Formula & Symmetry & System & Functional & Median free path of the heat carriers [nm] & Median velocity of the phonons responsible for heat conduction [km/s] & Median phonon scattering time for heat-carrying modes [ps] \\
\hline
L10 VPt & - & at a temperature of 600 K & r2SCAN & 14 & 2.6 & 5.3 \\
Cu2ZnSnS4 & I-42m & at 300 K & r2SCAN & 180 & 2.5 & 70 \\
MnSnO4 & Cmmm & at 600 K & r2SCAN+U & 24 & 4.1 & 5.8 \\
LaRhO3 & Pnma & at 600 K & r2SCAN & 11 & 2.7 & 4.1 \\
rhombohedral YSc$_2$AlS$_6$ & R3, no. 146 & at a temperature of 600 K & r2SCAN & 22 & 3.1 & 5.4 \\
monoclinic LiDyP$_4$O$_{12}$ (lithium dysprosium tetraphosphate) & C2/c, no. 15 & at a temperature of 300 K & r2SCAN & 25 & 3.0 & 8.4 \\
tetragonal GdPS$_4$ (gadolinium thiophosphate) & I4$_1$/acd, no. 142 & at a temperature of 600 K & r2SCAN & 37 & 2.3 & 12 \\
rhombohedral ordered MgSe$_{0.5}$S$_{0.5}$ & R$\bar{3}$m, no. 166 & at a temperature of 600 K & r2SCAN & 7.4 & 3.2 & 2.5 \\
tetragonal Zr$_2$RuPdBi$_2$ & I$\bar{4}$2d, no. 122 & at a temperature of 600 K & r2SCAN & 35 & 2.2 & 14 \\
EuClF & P4/nmm & at 600 K & r2SCAN & 5.1 & 2.0 & 2.7 \\
rhombohedral Ag$_2$Mn(BO$_3$)$_2$ & R$\bar{3}$, no. 148 & at a temperature of 600 K & r2SCAN+U & 2.4 & 2.6 & 1.5 \\
cubic NaDyPd$_6$O$_8$ & Pm$\bar{3}$, no. 200 & at a temperature of 600 K & r2SCAN & 30 & 2.7 & 11 \\
rhombohedral NiF$_3$ (nickel trifluoride) & R$\bar{3}$, no. 148 & at a temperature of 600 K & r2SCAN+U & 17 & 3.6 & 4.5 \\
tetragonal Sr$_2$AlO$_3$F & P4/nmm, no. 129 & at a temperature of 300 K & r2SCAN & 20 & 3.2 & 6.5 \\
argutite (germanium dioxide) & - & at a temperature of 600 K & r2SCAN & 20 & 4.7 & 3.9 \\
cubic ordered Mg$_{0.75}$Zn$_{0.25}$Se & P$\bar{4}$3m, no. 215 & at a temperature of 600 K & r2SCAN+rVV10 & 56 & 2.4 & 22 \\
cubic K$_2$ThTeO$_6$ & Fm$\bar{3}$m, no. 225 & at a temperature of 300 K & r2SCAN & 19 & 2.9 & 7.0 \\
rhombohedral MgIn$_2$N$_2$ & R$\bar{3}$m, no. 166 & at a temperature of 600 K & r2SCAN & 15 & 2.8 & 4.9 \\
ZnCoSnO4 & Imma & at 300 K & r2SCAN+U & 170 & 3.3 & 46 \\
As2Se3 & C2/m & at 300 K & r2SCAN+rVV10 & 12 & 1.7 & 6.9 \\
cubic TiCoBi & F$\bar{4}$3m, no. 216 & at a temperature of 600 K & r2SCAN & 39 & 2.2 & 16 \\
hexagonal Cs$_3$Cr$_2$Br$_9$ & P6$_3$/mmc, no. 194 & at a temperature of 300 K & r2SCAN+U+rVV10 & 12 & 1.3 & 7.7 \\
rhombohedral Ca$_2$AgRuO$_6$ & R3, no. 146 & at a temperature of 600 K & r2SCAN & 9.9 & 2.7 & 3.0 \\
MgGa2SnN4 & I-42m & at 600 K & r2SCAN & 120 & 3.9 & 26 \\
tetragonal In$_4$GeSb$_2$Te & I$\bar{4}$2m, no. 121 & at a temperature of 300 K & r2SCAN+rVV10 & 140 & 1.8 & 75 \\
triclinic Pd$_2$CrO$_6$ & P$\bar{1}$, no. 2 & at a temperature of 300 K & r2SCAN+rVV10 & 41 & 4.2 & 9.6 \\
MgFe3Cr8O16 & P-4m2 & at 600 K & r2SCAN+U & 67 & 3.9 & 16 \\
2H-chromium diselenide & - & at a temperature of 600 K & r2SCAN+rVV10 & 44 & 2.6 & 15 \\
tetragonal AgCuPO$_4$ & I$\bar{4}$, no. 82 & at a temperature of 300 K & r2SCAN & 13 & 2.1 & 5.0 \\
cubic BaSi$_2$ (barium disilicide) & P4$_3$32, no. 212 & at a temperature of 300 K & r2SCAN & 53 & 2.5 & 21 \\
ZnAs & P-1 & at 300 K & r2SCAN & 28 & 2.2 & 13 \\
tetragonal CuGa$_2$AsTe$_2$ & I$\bar{4}$m2, no. 119 & at a temperature of 600 K & r2SCAN+rVV10 & 53 & 2.1 & 23 \\